First-principles data

YZr3F15 in P-1 by r2SCAN meta-GGA => me* at 3° from a 11 m_0